DFT results

When Tl₂GeS₃ [P1̄, #2] is calculated with r2SCAN + SOC, the S (undoped, highest-σ direction, 900 K) is 224 μV K⁻¹, the S (undoped, second-best conducting axis, 900 K) is -128 μV K⁻¹ and the Seebeck coefficient α without doping (third most conductive axis, T = 900 K) is -655 μV K⁻¹.

We ran PET-OMAD-S (machine-learned potential) on BaAg₂InSe₄ [I4̄2m, #121] and found that its formation energy per atom is -0.7 eV atom⁻¹.

When Ca₂Si₅N₈ [Cc, #9] is calculated with an estimate of Ce³⁺'s light (r2SCAN+U ΔSCF and a learned potential's force constants, scaled to measurement), the est. Ce(III) 5d-to-4f transition energy in emission is 2.60 eV.

When Ba3CdGe2O8 [P-3m1] is calculated with r²SCAN, the mean Bader atomic volume of barium is 23.8 Å^3, the mean Bader atomic volume of cadmium is 13.3 Å^3, the mean Bader atomic volume of germanium is 7.8 Å^3 and the mean Bader atomic volume of oxygen is 15.3 Å^3.

We ran r²SCAN on Zr3Co7Cu2 [R-3m] and found that its magnetic polarization J is 0.47 T and its spin polarization P at the Fermi energy is 24 %.

We ran r²SCAN on a substitutional Si impurity at the Ga site (SiGa) in RuCoGaGe [F4̄3m, #216] (1 in 8) and found that its energy of substitution is -0.1 eV.

When TiRu(110) [Pm3̄m] on NaF(100) [Fm3̄m] is calculated with r2SCAN+rVV10 (remark: this method failed a lab check: work of separation), the work of separation is 0.493 J m-2.

We ran r²SCAN on ScGaAl₂O₆ [C2/c, #15] and found that its Sc-projected mean phonon frequency is 293 1/cm, its Ga-projected mean phonon frequency is 216 1/cm, its Al-projected mean phonon frequency is 469 1/cm and its O-projected mean phonon frequency is 487 1/cm.